{"compound": "Br1 Ca1 I2 K1", "space_group": "P21/m, monoclinic", "method": "PET-MAD-S 1.6 (machine-learned potential)", "cell volume V (Z = 2) [Å³]": 411.1, "volume per atom [Å³]": 41.11}
{"compound": "Ba2 La2 O9 Si2", "space_group": "P21/c, monoclinic", "method": "DFT (r2SCAN)", "cell volume V [Å³]": 992.4, "number of formula units Z": 4, "volume per atom [Å³]": 16.54}
{"compound": "Cu6SbAsSe8", "space_group": "Amm2", "method": "DFT (PBEsol)", "cell volume V [Å³]": 692.2, "number of formula units Z": 2}
{"compound": "C12H12O6P2Pb", "space_group": "C2/c", "method": "r²SCAN+rVV10", "cell volume V (132 atoms) [Å³]": 1378}
{"compound": "Al2 P4 Sn1 Zn1", "space_group": "I-42m, tetragonal", "method": "DFT (r2SCAN)", "cell volume V [Å³]": 344.3, "number of atoms in the cell": 16}
{"compound": "orthorhombic strontium stannate", "space_group": "Pnma, orthorhombic", "method": "PBEsol+D3(BJ)", "cell volume V (Z = 4) [Å³]": 261.3}
{"compound": "Pd3 Re2", "space_group": "R-3m, rhombohedral", "method": "DFT (r2SCAN)", "cell volume V (hexagonal axes) [Å³]": 219.6, "number of formula units Z": 3}
{"compound": "As2 Ba1 O6", "space_group": "P63/mcm, hexagonal", "method": "DFT (r2SCAN)", "cell volume V (Z = 2) [Å³]": 243.2}
{"compound": "Ac1 Al5 Pd2", "space_group": "Immm, orthorhombic", "method": "DFT (r2SCAN)", "cell volume V [Å³]": 307.0, "number of atoms in the cell": 16}
{"compound": "Ga3 Ni1 Rh2", "space_group": "P4/mmm, tetragonal", "method": "rSCAN", "cell volume V [Å³]": 78.26, "number of formula units Z": 1}
{"compound": "NbAu", "space_group": "Cmme", "method": "r²SCAN+SOC", "cell volume V (Z = 4) [Å³]": 140.5}
{"compound": "cubic perovskite CsCdF3", "space_group": "Pm-3m", "method": "DFT (PBEsol)", "cell volume V [Å³]": 89.40, "number of formula units Z": 1, "volume per atom [Å³]": 17.88}
{"compound": "Tc1 Ti2 W4", "space_group": "Cmmm, orthorhombic", "method": "DFT (r2SCAN)", "cell volume V [Å³]": 434.8, "number of atoms in the cell": 28}
{"compound": "Cu2 Sc1 Se3 Te1 Y1", "space_group": "Pm, monoclinic", "method": "hybrid DFT (HSE06)", "cell volume V (16 atoms) [Å³]": 381.9, "volume per atom [Å³]": 23.87}
{"compound": "Ga4 S1 Se1 Te2", "space_group": "P3m1, trigonal", "method": "optB86b-vdW", "cell volume V [Å³]": 213.7, "number of formula units Z": 1, "volume per atom [Å³]": 26.71}
{"compound": "Ge1 N4 Si3", "space_group": "Pm, monoclinic", "method": "DFT (r2SCAN)", "cell volume V (8 atoms) [Å³]": 103.6}